At the r2SCAN level, the (110) tetragonal Ba1 O1 Sr3 Te3 surface (space group P4/nmm, No. 129) (remark: perhaps lowered by a distortion) shows a surface energy of 0.33 J m⁻².